DFT results

Pb6SeS2Br6 (space group C2/m, monoclinic) was studied in r²SCAN+rVV10, where its cell volume V (Z = 2) equals 952.6 Å³. Li2Ga2O3Te (space group C2, monoclinic) was studied in HSE06, where its unit cell volume equals 276.1 Å³, its number of formula units Z equals 2 and its volume per atom equals 17.26 Å³. SnGe (space group I-4m2, tetragonal) was studied in PET-MAD-S 1.6 (machine-learned potential), where its unit-cell volume equals 93.55 Å³ and its number of formula units Z equals 2. manganese aluminate spinel was studied in HSE06 (remark: not the ground state), where its unit cell volume equals 551.6 Å³ and its number of formula units Z equals 8. CaBiZnVO6 (space group P2_1, monoclinic) was studied in r2SCAN, where its unit cell volume equals 232.4 Å³ and its number of formula units Z equals 2. Mg4Ce2PtNi (space group Pm, monoclinic) was studied in SevenNet-l3i5 (machine-learned potential), where its unit cell volume equals 177.5 Å³ and its number of atoms in the cell equals 8. Ca2Pd4As3Sb (space group P-4m2) was studied in r2SCAN, where its conventional cell volume (10 atoms) equals 198.9 Å³ and its volume per atom equals 19.89 Å³. AlTiS3 (space group P6_3/mmc, hexagonal) was studied in r²SCAN+rVV10, where its unit cell volume (Z = 4) equals 387.2 Å³. Within r2SCAN, Li2B (space group Cmcm) is found to have a volume of the conventional unit cell of 163.2 Å³, a number of formula units Z of 4 and a volume per atom of 13.60 Å³. Within PET-OMat-S (machine-learned potential), B2 ScAg (space group Pm-3m, cubic) is found to have a cell volume (Z = 1) of 40.61 Å³. Within r²SCAN+U, γ-LiFeO2 (space group I41/amd) is found to have a unit cell volume (16 atoms) of 143.2 Å³. Within PBE, Al2PSb (space group P-4m2, tetragonal) is found to have a unit-cell volume of 100.8 Å³ and a number of atoms in the cell of 4. Lu5Pb3 (space group P6_3/mcm, hexagonal) was studied in r2SCAN, where its cell volume V equals 432.3 Å³ and its number of atoms in the cell equals 16. Within optB88-vdW, IrPtAl4 (space group C2/m, monoclinic) is found to have a unit-cell volume (12 atoms) of 176.2 Å³. Sr4TiN4 (space group P-1, triclinic) was studied in r2SCAN, where its unit cell volume equals 330.8 Å³ and its number of atoms in the cell equals 18. Within r2SCAN, Mg6Zn5 (space group C2/m) is found to have a cell volume (Z = 2) of 406.6 Å³.